Computed values

zinc-blende InAs, In_As, under the most favorable growth conditions for the defect by r2SCAN+rVV10 with HSE06 band edges → formation energy with the Fermi level at midgap 1.67 eV
AgTaS3 in Cmcm, Ag vacancy, in the growth that favours it most by r2SCAN with HSE06 band edges → formation energy with the Fermi level at midgap 0.24 eV
Pr2MoB2O9 in P-1, interstitial H, in the growth that favours it most by r2SCAN with HSE06 band edges (remark: further charges may be stable) → formation energy with the Fermi level at midgap 0.14 eV
tetragonal Cd₂OSe in I4̄2d, Li_Cd, under the most favorable growth conditions for the defect by r2SCAN with HSE06 band edges → formation energy with the Fermi level at midgap 0.85 eV
Sr4RhTaO8 in Cmmm, Sr vacancy, site 4j at 0 0.15 0.5, in the growth that favours it most by r2SCAN with HSE06 band edges (remark: further charges may be stable) → formation energy with the Fermi level at midgap -0.08 eV
Ruddlesden-Popper SrLa₂Al₂O₇ in I4/mmm, La_Sr, under the most favorable growth conditions for the defect by r2SCAN with HSE06 band edges (remark: further charges may be stable) → formation energy with the Fermi level at midgap -1.81 eV
Mg2CdSeS2 in Cmc21, Se on S's site, in the growth that favours it most by r2SCAN+rVV10 with HSE06 band edges → formation energy with the Fermi level at midgap -0.10 eV
monoclinic C₁₄H₁₄Cl₂N₄Zn in P2₁, Br_Cl, Wyckoff 2a, (x, y, z) = (0.39, 0.02, 0.13), μi fixed by the compound's decomposition products by r2SCAN+rVV10 with HSE06 band edges → formation energy with the Fermi level at midgap 0.17 eV